r²SCAN+rVV10 run on tungsten disilicide (001)/calcium oxide (100) finished: shortest film–substrate distance = 1.70 Å, potential step due to the interface dipole = 2.77 eV